DFT results

| Crystal | Space group | Theory | Result |
|---|---|---|---|
| Cs₂Na₂NpTe₄ | C2/m, #12 | r2SCAN+rVV10 | hole mass (along b) 1.8 m_e; hole mass (at 3° from a) 3.5 m_e; hole mass (at 3° from the normal to the ab plane) 37 m_e |
| InTa3O9 | Pnma | r2SCAN | hole mass (along a) 2.1 m_e; hole mass (along c) 2.1 m_e; hole mass (along b) 2.5 m_e |
| CuLa₃Se₇Sn | P6₃, #173 | r2SCAN+rVV10 | hole mass (in the ab plane) 1.0 m_e; hole mass (along c) 4.2 m_e |
| As₂FeKO₇ | P-1, #2 | r2SCAN+U | hole mass (at 11° from the normal to the ac plane) 14 m_e; hole mass (at 17° from the normal to the ab plane) 16 m_e; hole mass (at 16° from a) 35 m_e |